DFT results

1. YSc3GaN5 (space group R3m): GGA-PBEsol volume of the unit cell (hexagonal axes, Z = 3) 342.0 Å³
2. Ir2Si (space group Fm-3m): SCAN+rVV10 volume of the unit cell (12 atoms) 171.0 Å³
3. chalcopyrite AgAlS2 (space group I-42d): GGA-PBEsol volume of the unit cell (Z = 4) 330.7 Å³
4. Ni2ZrO5 (space group R-3m): r2SCAN+U volume of the unit cell (hexagonal axes) 286.1 Å³, number of atoms in the cell 24
5. HoIr2Sn2 (space group I4/mmm): MACE-MPA-0 (machine-learned potential) volume of the unit cell (10 atoms) 212.0 Å³
6. pyrochlore Sn2Ta2O7: r2SCANh volume of the unit cell (Z = 8) 1194 Å³
7. intermetallic BaAgIn2 (space group R3m): MS0 volume of the unit cell (hexagonal axes, 12 atoms) 368.3 Å³
8. RbInS2 (space group I-42d): PET-OMAD-S (machine-learned potential) volume of the unit cell 474.8 Å³, number of formula units Z 4, volume per atom 29.68 Å³
9. D023 ZrAl3 (space group I4/mmm): PBE0 volume of the unit cell (16 atoms) 275.4 Å³
10. magnesium zinc oxide (MgZnO2) (space group Pmc2_1): PBE+D3(BJ) volume of the unit cell 96.47 Å³, number of formula units Z 2, volume per atom 12.06 Å³
11. intermetallic CaAu6Bi2 (space group P-3m1): GGA-PBEsol volume of the unit cell 193.3 Å³, number of atoms in the cell 9
12. LaYAsSb (space group R3m): optB88-vdW volume of the unit cell (hexagonal axes) 354.9 Å³, number of formula units Z 3, volume per atom 29.57 Å³
13. intermetallic TiZnIn2 (space group P4/mmm): r²SCAN volume of the unit cell (Z = 1) 74.16 Å³
14. scandium selenide (Sc2Se3) (space group R-3c): AM05 volume of the unit cell (hexagonal axes) 715.8 Å³, number of atoms in the cell 30
15. AlW2Mo3 (space group Pm): GGA-PBEsol volume of the unit cell (6 atoms) 92.10 Å³
16. intermetallic PtAg5 (space group Cmmm): r²SCAN volume of the unit cell 202.1 Å³, number of formula units Z 2
17. Hg2SeTe (space group R3m): PBEsol+D3(BJ) volume of the unit cell (hexagonal axes) 368.3 Å³, number of formula units Z 3
18. LuSe2 (space group C2/m): GGA-PBEsol volume of the unit cell 292.1 Å³, number of formula units Z 4, volume per atom 24.34 Å³
19. CsCl-type MgRh (space group Pm-3m): r2SCAN+rVV10 volume of the unit cell 29.22 Å³, number of formula units Z 1
20. magnesium indium tin nitride (MgIn2SnN4) (space group I-42m): r²SCAN volume of the unit cell 236.3 Å³, number of formula units Z 2
21. potassium neptunium oxide (KNp2O7) (space group Cmcm): r²SCAN volume of the unit cell (Z = 4) 587.2 Å³, volume per atom 14.68 Å³
22. titanium hafnium zirconium silicide (Ti3Hf2Zr3Si8) (space group Pmm2): GGA-PBE volume of the unit cell 270.4 Å³, number of atoms in the cell 16
23. Al2InGaAsSb3 (space group Amm2): LDA volume of the unit cell 448.7 Å³, number of atoms in the cell 16
24. BaSnHgO2Cl2 (space group Cm): r²SCAN volume of the unit cell 324.2 Å³, number of formula units Z 2
25. Cd3InAlO6 (space group R3m): GGA-PBEsol volume of the unit cell (hexagonal axes, 33 atoms) 465.1 Å³, volume per atom 14.10 Å³
26. beta-MoGe2 (space group I4/mmm): GGA-PBE volume of the unit cell (Z = 2) 92.09 Å³
27. CaMg3C6 (space group Pm): GGA-PBEsol volume of the unit cell 135.0 Å³, number of formula units Z 1, volume per atom 13.50 Å³
28. vacancy-ordered double perovskite Rb2SnCl6 (space group Fm-3m): WC volume of the unit cell (Z = 4) 991.3 Å³
29. barium bismuth tantalum oxide (Ba2BiTaO6) (space group C2/m): LDA volume of the unit cell (20 atoms) 305.6 Å³, volume per atom 15.28 Å³
30. titanium zirconium carbide (Ti2ZrC3) (space group P-3m1): GGA-PBEsol volume of the unit cell (6 atoms) 65.09 Å³, volume per atom 10.85 Å³
31. intermetallic DyCuPb (space group P6_3mc): GGA-PBEsol volume of the unit cell 131.7 Å³, number of atoms in the cell 6
32. cerium rhodium arsenide (CeRhAs) (space group Pnma): vdW-DF3-opt2 volume of the unit cell 237.2 Å³, number of formula units Z 4, volume per atom 19.77 Å³